compound  symmetry  functional  result
CaLa2P  R-3m  r2SCAN+rVV10  Ca 3d contribution to N(EF) in states per eV per Ca atom 0.40; La 5d contribution to N(EF) in states per eV per La atom 0.38; La 4f contribution to N(EF) in states per eV per La atom 0.036; P 3p contribution to N(EF) in states per eV per P atom 0.043
MnAg2AsS4  I-4  r²SCAN  Ag 4d contribution to N(EF) in states per eV per Ag atom 0.005; Mn 3d contribution to N(EF) in states per eV per Mn atom 0.015; As 4s contribution to N(EF) in states per eV per As atom 0.026; As 4p contribution to N(EF) in states per eV per As atom 0.001; S 3p contribution to N(EF) in states per eV per S atom 0.023
Dy9Sb5O5  P4/n  r²SCAN  Dy 5d contribution to N(EF) in states per eV per Dy atom 0.40; Sb 5s contribution to N(EF) in states per eV per Sb atom 0.005; Sb 5p contribution to N(EF) in states per eV per Sb atom 0.067; O 2p contribution to N(EF) in states per eV per O atom 0.025
Ga2MgSc3  P-3m1  r²SCAN  Sc 3d contribution to N(EF) in states per eV per Sc atom 0.90; Ga 4s contribution to N(EF) in states per eV per Ga atom 0.018; Ga 4p contribution to N(EF) in states per eV per Ga atom 0.16
Ni14MoTa  P4/mmm  r²SCAN  Ta 5d contribution to N(EF) in states per eV per Ta atom 0.21; Mo 4d contribution to N(EF) in states per eV per Mo atom 0.77; Ni 3d contribution to N(EF) in states per eV per Ni atom 1.01
Ga5CoTa  P4/mmm  r²SCAN  Ta 5d contribution to N(EF) in states per eV per Ta atom 0.89; Co 3d contribution to N(EF) in states per eV per Co atom 0.44; Ga 4s contribution to N(EF) in states per eV per Ga atom 0.049; Ga 4p contribution to N(EF) in states per eV per Ga atom 0.17
CuRh14Fe  Amm2  r²SCAN  Fe 3d contribution to N(EF) in states per eV per Fe atom 0.49; Rh 4d contribution to N(EF) in states per eV per Rh atom 1.30; Cu 3d contribution to N(EF) in states per eV per Cu atom 0.51
Ta3Ga2C  P4132  r²SCAN  Ta 5d contribution to N(EF) in states per eV per Ta atom 0.37; Ga 4s contribution to N(EF) in states per eV per Ga atom 0.018; Ga 4p contribution to N(EF) in states per eV per Ga atom 0.073; C 2p contribution to N(EF) in states per eV per C atom 0.056